Calculated properties

NaMgZr2F11 [C2/m]; r2SCAN meta-GGA; unit cell volume (Z = 2): 421.2 Å³; volume per atom: 14.04 Å³
Y3PbC [Pm-3m]; r2SCAN meta-GGA; unit cell volume (5 atoms): 118.2 Å³; volume per atom: 23.65 Å³